Simulation summary

- ZnAuPd3 (space group C2/c, no. 15): PBEsol volume of the unit cell 295.8 Å³, number of formula units Z 4
- Pd2CaO5 (space group Pbam, no. 55): r2SCAN volume of the unit cell 366.4 Å³, number of atoms in the cell 32
- Au2LaSi (space group Cmcm, no. 63): r2SCAN volume of the unit cell 334.7 Å³, number of formula units Z 4
- GaAlO3 (space group R-3): r2SCAN volume of the unit cell (hexagonal axes, Z = 6) 271.8 Å³
- NbMg2As3 (space group Cmc21, no. 36): PET-MAD-S 1.6+D3(BJ) (machine-learned potential) volume of the unit cell (24 atoms) 564.2 Å³
- RhMnCaP2 (space group I-4m2, no. 119): PET-OMat-S (machine-learned potential) volume of the unit cell (10 atoms) 155.5 Å³
- SrYAuTe3 (space group Pnma): r²SCAN+rVV10 volume of the unit cell (Z = 4) 725.8 Å³
- V (space group Im-3m, no. 229): EAM (force field) volume of the unit cell 27.82 Å³, number of atoms in the cell 2, volume per atom 13.91 Å³
- OsTeSe (space group P213, no. 198): r²SCAN+rVV10 volume of the unit cell 237.8 Å³, number of formula units Z 4
- Mo5Nb3 (space group C2, no. 5): r2SCAN volume of the unit cell 262.8 Å³, number of atoms in the cell 16
- Al2Ag2TeS3 (space group C2, no. 5): r²SCAN+rVV10 volume of the unit cell 367.8 Å³, number of formula units Z 2
- Nb2Sr2O7 (space group Fd-3m, no. 227): r2SCAN volume of the unit cell 1208 Å³, number of atoms in the cell 88